LaV(PO4)2 (No. 5), T = 300 K; r2SCAN+U; ω at 50% κ_ph accumulation 67 1/cm; ω at 90% κ_ph accumulation 341 1/cm